InCuSe2 (space group P3m1, #156), at 300 K; r2SCAN+rVV10; frequency at which the normalised accumulated lattice thermal conductivity for 100 nm crystallites reaches 50%: 41 cm^-1; frequency at which the normalised accumulated lattice thermal conductivity for 100 nm crystallites reaches 90%: 72 cm^-1
Al2GaAs3 (space group Cc, #9), at 600 K; DFT-r2SCAN; frequency at which the normalised accumulated lattice thermal conductivity for 100 nm crystallites reaches 50%: 75 cm^-1; frequency at which the normalised accumulated lattice thermal conductivity for 100 nm crystallites reaches 90%: 157 cm^-1
AlAgSe2 (space group P-4m2, #115), at 300 K; r2SCAN+rVV10; frequency at which the normalised accumulated lattice thermal conductivity for 100 nm crystallites reaches 50%: 75 cm^-1; frequency at which the normalised accumulated lattice thermal conductivity for 100 nm crystallites reaches 90%: 186 cm^-1
Al5Sb3Te3 (space group Pmm2, #25), at 600 K; r2SCAN+rVV10; frequency at which the normalised accumulated lattice thermal conductivity for 100 nm crystallites reaches 50%: 58 cm^-1; frequency at which the normalised accumulated lattice thermal conductivity for 100 nm crystallites reaches 90%: 105 cm^-1